At the HISS level, Ba2MgIn3 [Cm] (+0.75% biaxial strain in the (001) plane) shows an electronic density of states near the Fermi level (within about 0.2 eV) of 0.405 states/eV per atom, an energy relative to the unstrained structure of 0.884 meV per atom and a direction-averaged in-plane stress σip (positive for tension) of 0.545 GPa. At the r²SCAN level, W₂NiRh [Pmm2, no. 25] shows a nearest-neighbour bond length d(W–Ni) of 2.65 Å and a nearest-neighbour bond length d(W–Rh) of 2.66 Å. According to r²SCAN, the 99Ru Mössbauer effect in Ca₂CrRuO₆ [P2₁/c, no. 14] has a Ru isomer shift relative to Ru metal of 0.00 mm/s, a Ru Mössbauer quadrupole coupling constant e²qQ of -0.08 mm/s, an EFG Vzz (Ru) of -1.04 ×10²¹ V/m² and an EFG asymmetry parameter η at the Ru site of 0.33. According to r²SCAN, Tl₂TcCl₂F₄ [C2/m, no. 12] has an average spin moment per Tc atom including induced moments of 3 Bohr magnetons.